Simulation summary

r²SCAN+U predicts that Cu2MgV2O8 [P21/c] has a Vzz(Mg) of 1.26 ×10²¹ V/m², a η of the EFG at Mg of 0.70, a Mg quadrupolar coupling magnitude of 6.08 MHz and a maximum magnesium nuclear quadrupole resonance (NQR) frequency of 1.69 MHz.
DFT-PBEsol gives LiH [R3m] (-4.5% biaxial strain in the (0001) plane, other dimensions held) a calculated electronic band gap of 3.0 eV.
DFT-r2SCAN gives Ti6CoP2 [P-62m] an elastic constant C11 of 289 GPa, an elastic constant C12 of 108 GPa, an elastic constant C13 of 101 GPa, an elastic constant C33 of 225 GPa and an elastic constant C44 of 109 GPa.
r²SCAN+rVV10 predicts that an YMg(110) (Pm-3m)/Mo(110) (Im-3m) stack has a W_sep of 3.13 J/m2, a shortest interatomic distance across the interface of 2.75 Å and a contact potential difference V_CPD of -0.98 eV.
DFT-r2SCAN predicts that V4Mo3Al [P4/mmm] has an average net Bader charge per V atom of 0.59 e, an average net Bader charge per Mo atom of -0.79 e and an average net Bader charge per Al atom of 0.03 e.
DFT-r2SCAN gives the Cd_Mg + Mg_Cd antisite pair in Mg5CdO6 [C2/m] (charge: 0) a ΔE for site exchange of a nearby atom pair of 0.01 eV.
HSE06 + spin-orbit coupling gives holes in Sn2P2S6 [Pc] a 600 K Seebeck coefficient when doped to 1e+18 carriers per cubic centimeter of 714 μV/K, a 600 K Seebeck coefficient when doped to 1e+19 carriers per cubic centimeter of 516 μV/K, a 600 K Seebeck coefficient when doped to 1e+20 carriers per cubic centimeter of 319 μV/K and a 600 K Seebeck coefficient when doped to 1e+21 carriers per cubic centimeter of 132 μV/K.
r²SCAN+rVV10 gives amorphous Si0.95Zr0.05O2 (remark: a learned potential made the glass) a dens. of 2.35 g cm⁻³.
DFT-r2SCAN predicts that Na2H4Te2O7 [P-1] has a G of 15.5 GPa, a tensile modulus of 37.7 GPa, a Poisson's ratio (μ) of 0.22, a mass per unit volume of 3.56 g cm⁻³, a bulk modulus (K) of 20.2 GPa and a universal anisotropy of 1.2.
r²SCAN+U predicts that Bi2CoSnO6 [P21/c] has a Néel temperature TN of 4.1 K, a mean-field ordering temperature of 8.6 K, a paramagnetic Curie–Weiss temperature of -19 K, a bandwidth of spin-wave excitations of 2.5 meV and a highest magnon speed of 1.5 km/s.
DFT-r2SCAN predicts that Nb3Zn2In [P4/mmm] (remark: without LO-TO splitting) has a highest-frequency Γ mode without LO–TO splitting of 243 1/cm.
DFT-r2SCAN predicts that Cs2H2P2O7 [C2/c] has a distance to the convex hull of 0.0 meV/atom, a cohesive energy (E_coh) of 4.67 eV atom⁻¹ and a mass per unit volume of 3.54 g cm⁻³.
DFT-r2SCAN predicts that Mg2CuGa [P21/m] has an occupation n_3d per Cu atom of 9.8, an occupied Cu 3d band center relative to the Fermi level of -3.49 eV, an occupation n_4s per Ga atom of 1.6, an occupied Ga 4s band center relative to the Fermi level of -6.55 eV, an occupation n_4p per Ga atom of 3.4 and an occupied Ga 4p band center relative to the Fermi level of -2.85 eV.
r²SCAN+rVV10 gives Ca3Al2O6 [R-3m] an energy separation to the next conduction band at the CBM of 1.23 eV, a minimum VB1–VB2 splitting over states near the VBM of 0.17 eV, an effective hole mass mh* along the direction of smallest mass of 1.47 m0, a mh* along the heaviest direction of 23.4 m0, an absolute VBM offset between spin channels of 0.00 eV and an energy separation to the next band at the valence band maximum of 0.28 eV.
DFT-r2SCAN predicts that Sr6Mg23(111) [Fm-3m] (terminated by 3 Mg, with 3 Sr beneath) has a WF of 3.0 eV.
DFT-r2SCAN gives HoPtAs [P63/mmc] a ρ(300 K) of 45 uOhm cm.
DFT-r2SCAN predicts that MgZn6Ga [Pmm2] has a 450 nm reflectance of 83 %, a 550 nm reflectance of 78 %, a 633 nm reflectance of 79 % and a 650 nm reflectance of 79 %.
r²SCAN+U+rVV10 gives Rb3Mn2GeBr9 [P-3m1] an n-type DOS effective mass of 0.37 m0, an effective density of states for electrons at T = 300 K of 5.7e+18 cm⁻³, an energy offset of the next same-spin conduction band of 0.84 eV, an effective mass (holes) of 1.2 m0, a hole density-of-states effective mass of 2.0 m0 and an effective valence band density of states (300 K) of 7.2e+19 cm⁻³.
DFT-r2SCAN gives a neutral Se vacancy (site 4 of 4) in W2MoVSe8 [Pmm2] (24-atom cell, from the pure elements) (remark: doubtful: it includes the strain energy of another functional's geometry) a ΔEf of 2.2 eV.
DFT-r2SCAN predicts that SrInSi [C2/m] has a nearest-neighbour Si–Si distance of 2.39 Å, a dNN(In–Si) of 2.64 Å and a dNN(Sr–Si) of 3.35 Å.
DFT-r2SCAN predicts that FeIr3 [Pmmn] has a maximum sphere-projected spin moment of 3.14 μ_B.
DFT-r2SCAN predicts that La2Pd3Cu2 [Cmcm] has a volume of 20 Å3/atom.
r²SCAN+U predicts that orthorhombic perovskite CaCoO3 has an avg. Bader vol. (Ca) of 11.0 Å3, an avg. Bader vol. (Co) of 7.1 Å3 and an avg. Bader vol. (O) of 11.9 Å3.
DFT-r2SCAN gives RbY(SeO3)2 [Pnma] an effective mass of electrons of 3.90 m0.